Computed values

Compound & Space group & Method & Result \\
\hline
CaLaV2O6 & Pm & r2SCAN+U shifted to the HSE06 gap & static refractive index n(0) 2.63; electronic part of the relative permittivity (εel) 6.89; long-wavelength birefringence 0.663; birefringence at a wavelength of 589 nm 1.031; direct absorption onset at α = 1 μm⁻¹ 1.77 eV \\
C₂H₈Cl₃CuN & P1̄ & r2SCAN+rVV10 shifted to the HSE06 gap & static refractive index n(0) 1.72; electronic part of the relative permittivity (εel) 2.95; n(589 nm) 1.76; long-wavelength birefringence 0.157; birefringence at a wavelength of 589 nm 0.201; Abbe value 18 \\
Bi₂CuTaO₆ & P2₁/c & r2SCAN shifted to the HSE06 gap & static refractive index n(0) 2.40; electronic part of the relative permittivity (εel) 5.78; n(589 nm) 2.53; long-wavelength birefringence 0.084; birefringence at a wavelength of 589 nm 0.102; Abbe value 14 \\
ZnH₄C₄O₄ & C2 & r2SCAN shifted to the HSE06 gap & static refractive index n(0) 1.57; electronic part of the relative permittivity (εel) 2.48; n(589 nm) 1.59; long-wavelength birefringence 0.148; birefringence at a wavelength of 589 nm 0.156; Abbe value 59 \\